Computed values

Mo1 Pd4 (R-3m, no. 166); DFT (r2SCAN); volume of the conventional unit cell (hexagonal axes, 15 atoms): 224.6 Å³